First-principles data

When hole transport in Rb₂Be₂Si₂O₇ (No. 34) is calculated with r²SCAN+SOC, the peak τ-scaled power factor σS²/τ at room temperature is 6.7 ×10¹⁰ W/(m K² s), the peak τ-scaled power factor σS²/τ at 600 K is 12 ×10¹⁰ W/(m K² s) and the peak τ-scaled power factor σS²/τ at 900 K is 14 ×10¹⁰ W/(m K² s).

When electron transport in BaCu₂GeSeS₃ (No. 1) is calculated with HSE06+SOC, the peak τ-scaled power factor σS²/τ at room temperature is 2.7 ×10¹⁰ W/(m K² s), the peak τ-scaled power factor σS²/τ at 600 K is 7.3 ×10¹⁰ W/(m K² s) and the peak τ-scaled power factor σS²/τ at 900 K is 13 ×10¹⁰ W/(m K² s).